DFT results

## RuLaBa₂O₆ (space group No. 2), Cs replacing Ba, 1 in every 6 substituted
DFT-HSE06 results
remark: not the ground state
computed energy separation between the highest filled and lowest empty states: 0.531 eV
total magnetic moment per cell: 8 μ_B
largest atomic spin magnetic moment: 1.863 μ_B

## cubic BaSi<sub>2</sub>, substitutional Na on the Si site, on 1 of 16 sublattice sites
DFT (LDA) results
computed energy separation between the highest filled and lowest empty states: 0.000 eV

## Mg<sub>3</sub>N<sub>2</sub> (space group No. 206), substitutional Na on the Mg site, on 1 of 24 sublattice sites
M08-SO results
computed energy separation between the highest filled and lowest empty states: 3.181 eV
total magnetic moment per cell: 1 μ_B
largest atomic spin magnetic moment: 0.512 μ_B

## In7P6Sb (space group R3m), neutral P vacancy (site 2 of 6), 42-atom cell
DFT-PBEsol results
computed energy separation between the highest filled and lowest empty states: 0.000 eV

## InAl<sub>2</sub>As<sub>2</sub>Sb (space group No. 156), substitutional Sn on the As site (site 3 of 4), on 1 of 12 sublattice sites
DFT (LDA) results
computed energy separation between the highest filled and lowest empty states: 0.000 eV

## BaSi2TeO8 (space group C2/m), Al substituting for Si, 1 in 6
DFT-PBEsol results
computed energy separation between the highest filled and lowest empty states: 0.143 eV

## orthorhombic MgSiN2 (space group Pna21), Mo substituting for Si, 1 in 8
DFT-HSE06 results
computed energy separation between the highest filled and lowest empty states: 2.441 eV
total magnetic moment per cell: 2 μ_B
largest atomic spin magnetic moment: 1.579 μ_B

## CuGa5Te8 (space group C2), Sb substituting for Te (site 1 of 4), 1 in 24
DFT-HSE06 results
computed energy separation between the highest filled and lowest empty states: 0.000 eV